Simulation summary

| Compound | Space group | System | Theory | Remark | Result |
|---|---|---|---|---|---|
| Sc1 Ti1 Zr1 | P-6m2 | start: r²SCAN | G₀W₀@r²SCAN | - | G0W0 electron lifetime at 2 eV 4.6 fs; electron IMFP at 2 eV (G0W0) 0.8 nm; G0W0 hole lifetime at 2 eV 2.0 fs; inelastic mean free path (IMFP) of 2 eV holes from G₀W₀ 0.6 nm; electron IMFP at 5 eV (G0W0) 0.2 nm |
| Al1 Au4 Cu5 | P-1 | - | DFT-r2SCAN | - | K0 154 GPa |
| Ag2GaSnTe4 | Fmm2 | - | r²SCAN+rVV10 | metallic, and in good metals electrons carry most of the heat | ratio of bulk to shear moduli (K/G) 3.68; longitudinal sound velocity 3.06 km s⁻¹; transverse wave speed cT 1.37 km s⁻¹; Debye sound velocity vD 1.54 km s⁻¹; Debye temperature 144 K; minimum lattice thermal conductivity 0.32 W m⁻¹ K⁻¹ |
| ordered Mg0.5Zn0.5Te | P-4m2 | - | r²SCAN+rVV10 | - | volume per atom 30.7 Å^3/atom |
| Ga2 Li1 Mg3 Pt2 | P3m1 | - | DFT-r2SCAN | - | shear modulus G 38 GPa; Young's modulus 99 GPa |
| BeCdGe2As4 | I-4 | - | rMGGAC | - | hole effective mass mh* harmonically averaged over directions 0.218 m₀ |
| La3UO6Cl3 | P63/m | - | DFT-r2SCAN | - | CBM effective mass 8.20 m₀ |
| ordered MgSn0.5Si0.5P2 | I-4 | Sn antisite on the Mg site (Sn_Mg), 2a position with (x, y, z) = (0, 0, 0) | DFT-HSE06 | further charges may be stable | (+2/+1) thermodynamic transition level above the valence band edge 1.64 eV; (+2/+1) thermodynamic transition level below the conduction band edge 0.71 eV; (+1/0) thermodynamic transition level above the valence band edge 1.81 eV; donor ionization energy (+1/0) 0.53 eV |
| Au6 Cu1 Zn2 | C2/m | - | DFT-r2SCAN | - | reflectivity (450 nm) 50 %; reflectivity (550 nm) 71 %; reflectivity (633 nm) 87 %; reflectivity (650 nm) 88 % |
| Ba1 P10 Si7 | P1 | - | a thermal average over PBEsol's bands (fitted to HSE06's) | - | electron conductivity mass m*c from the HSE06 band structure 0.379 m₀ |
| β-(AlxGa1−x)2O3 (x = 0.25)/β-AlInxGa1−xO3 (x = 0.5) heterostructure grown on β-Ga2O3(010) | - | - | a dielectric-dependent hybrid + SOC | this method failed a lab check: barrier for holes | valence-band edge of the first layer above that of the second layer 0.135 eV |
| Bi1 La1 Na2 Se4 | P2/m | - | r²SCAN + SOC | - | valence-band spin splitting 0.00 meV; valence-band spin-splitting constant 0.00 eV Å; CB spin splitting 0.00 meV; conduction-band spin-splitting coefficient α 0.00 eV Å |
| Co3 Mg1 P2 | C2/m | - | DFT-r2SCAN | - | σ_abs/V for a small spherical nanoparticle in water at λ = 400–700 nm 15 μm²/μm³; σ_abs/V for a small spherical nanoparticle in water at λ = 700–1350 nm 4.7 μm²/μm³ |
| Ni5Nb(PO4)6 | R3 | - | r²SCAN+U | - | m*_DOS (electrons) 6.4 m₀; effective density of states for electrons at T = 300 K 4e+20 cm^-3; E(next same-spin CB) − E(lowest CB) 0.08 eV; effective mass of a hole (m*h) 45 m₀; DOS effective mass m*_DOS (holes) 18 m₀; effective DOS Nv (T = 300 K) 2e+21 cm^-3 |
| C3 Mg2 | C2/m | - | r²SCAN + SOC | - | intrinsic electrical conductivity in the most conductive direction divided by the relaxation time at 900 K 0.00016 ×10¹⁸ per Ω m s; intrinsic conductivity per relaxation time σ/τ at 900 K along the second most conductive axis 5.6e-05 ×10¹⁸ per Ω m s; undoped σ/τ along the least conducting axis at 900 K 5.6e-05 ×10¹⁸ per Ω m s |
| Cl5 Lu2 O2 | Cmmm | lattice fixed to that of U2O2Cl5 | DFT-HSE06 | - | theoretical bandgap energy 0.00 eV |
| Bi1 O9 P3 | P2_1/c | - | DFT-r2SCAN | - | ΔEf -2.17 eV atom⁻¹ |
| Ge2 Ir1 Ni1 Sr2 | Ibam | - | r²SCAN+rVV10 | - | D(EF) 0.44 per eV per atom |
| Al1 Si1 Ta4 | I422 | Ti on the Ta site (Ti_Ta), on 1 of 16 sublattice sites | PET-OMAD-S (machine-learned potential) | - | substitution energy E_sub -0.16 eV |
| Sr3IO6 | R-3 | - | r²SCAN shifted to the HSE06 gap | - | long-wavelength index of refraction 1.95; high-frequency dielectric constant ε∞ 3.81; real part of the complex refractive index at 589 nm 2.06; long-wavelength Δn 0.046; 589 nm birefringence 0.079; photon energy at which the direct absorption coefficient reaches 1 μm⁻¹ 2.41 eV |
| As12 Sn3 Sr14 | R3 | - | DFT-r2SCAN | signs depend on the cell's orientation | frequency-doubling coefficient d31 -52.9 pm/V; frequency-doubling coefficient d22 -28.1 pm/V; frequency-doubling coefficient d33 -12.4 pm/V; frequency-doubling coefficient d11 -9.42 pm/V |
| Be1 Na6 S4 | P6_3mc | T = 300 K | DFT-r2SCAN | - | frequency below which phonons contribute 50% of κL 51 cm⁻¹; frequency below which phonons contribute 90% of κL 159 cm⁻¹ |
| Cr1 S1 Te1 | F-43m | - | DFT-r2SCAN | - | nearest-neighbour bond length d(Cr–S) 2.32 Å; nearest-neighbour bond length d(Cr–Te) 2.74 Å |
| Ag1 Sc1 Te2 | P-3m1 | conduction electrons | HSE06 + SOC | - | (PF/τ)_max (300 K) 15 ×10¹⁰ W/(m K² s); (PF/τ)_max (600 K) 47 ×10¹⁰ W/(m K² s); (PF/τ)_max (900 K) 84 ×10¹⁰ W/(m K² s) |